DFT results

CrH2 (space group Fm-3m) was studied in GGA-PBEsol (remark: not the ground state), where its magnetic moment equals 0.65 μB per formula unit. Within HSE06+D3, Bi2CaNa4 (space group P21/m) is found to have a total spin moment per formula unit of 0.00 μB. FeVSb (space group P63/mmc) was studied in WC (remark: doubtful; other calculations of this phase find no net moment), where its net magnetic moment per formula unit equals 0.68 μB. Within r²SCAN, α-tellurium dioxide (space group P41212) is found to have a net magnetic moment of 0.00 μB/formula unit. Within r²SCAN, TiW (space group Fd-3m) is found to have a total spin moment of 0.8 μB/formula unit. Within HSE, InNiO3 (space group P21/c) is found to have a magnetic moment of 1.0 μB/formula unit. BiCu2O4 (space group P2/m) was studied in r²SCAN+U, where its total magnetic moment equals 0.00 μB/formula unit. Within DFT-LDA, MnCl3 (space group R-3) is found to have a total spin moment of 4.0 μB per formula unit. Within GGA-PBE, ZnMn (space group Pm-3m) (remark: other calculations of this phase find no net moment) is found to have a total magnetic moment of 2.77 μB/formula unit. Pd2AsSe3 (space group P21) was studied in r²SCAN, where its net magnetic moment equals 0.00 μB/formula unit. RuBi3Ag20F32 (space group I-4) was studied in r²SCAN (remark: the magnetic order is undecided), where its net moment equals 5.00 μB per formula unit. NSCl3 (space group P21/m) was studied in rev-vdW-DF2, where its total magnetic moment equals 0.00 μB per formula unit. HfSc2Si (space group P63/mmc) was studied in r²SCAN, where its net magnetic moment equals 2.45 μB per formula unit. Within r²SCANh, Lu2BaO4 (space group Fd-3m) is found to have a net magnetic moment of 0.00 μB/formula unit. CuMg3O4 (space group R-3m) was studied in PBEsol+SOC (remark: another spin order may be lower), where its total magnetic moment equals 1.00 μB/formula unit. Within r²SCAN+rVV10, MgAg2I4 (space group I-4) is found to have a magnetic moment of 0.00 μB per formula unit. Within r²SCAN+rVV10, HgNi3N (space group Pm-3m) is found to have a magnetic moment per formula unit of 0.00 μB. Within OFR2, Zn2Al3MnS8 (space group R-3m) is found to have a net magnetic moment of 4.00 μB/formula unit. Ga3RuSc2 (space group P63/mmc) was studied in r²SCAN, where its net magnetic moment equals 0.49 μB per formula unit. MnPd6In (space group P4/mmm) was studied in WC, where its net magnetic moment equals 4.06 μB/formula unit. CdSe2O5 (space group C2/c) was studied in r²SCAN+rVV10, where its magnetic moment equals 0.00 μB/formula unit. Within GGA-PBEsol, ScLaSb (space group I4/mmm) (remark: the magnetic order is undecided) is found to have a total spin moment of 0.41 μB/formula unit. lithium boron nitride (space group I41/amd) was studied in r²SCANh, where its net moment equals 0.00 μB/formula unit. Ta2ReB2 (space group P4/mbm) was studied in r²SCAN, where its net moment per formula unit equals 0.00 μB. Ga2Mo3W3 (space group P4mm) was studied in r²SCAN, where its magnetic moment per formula unit equals 0.00 μB. Within r²SCAN+rVV10, Mg2Ca3Ba2 (space group Cmmm) (remark: the magnetic order is undecided) is found to have a magnetic moment per formula unit of 0.3 μB. Within r²SCAN, Cu5Pb2O8 (space group Imm2) is found to have a magnetic moment of 1.00 μB per formula unit. Ga6Fe6Zr (space group Immm) was studied in r²SCAN, where its net magnetic moment equals 13.93 μB per formula unit. Within HSE06+D3, W2KCs3S8 (space group Pbcn) is found to have a magnetic moment of 0.00 μB/formula unit. Al2Zn12AgCs (space group P321) was studied in r²SCAN+rVV10, where its total spin moment per formula unit equals 0.00 μB. TbZnSn (space group P63/mmc) was studied in r²SCAN (remark: 4f moments left out), where its net magnetic moment equals 0.00 μB/formula unit. Within PBE+U, Ti3BaO6 (space group P4/mmm) (remark: another spin order may be lower) is found to have a total magnetic moment per formula unit of 2.0 μB.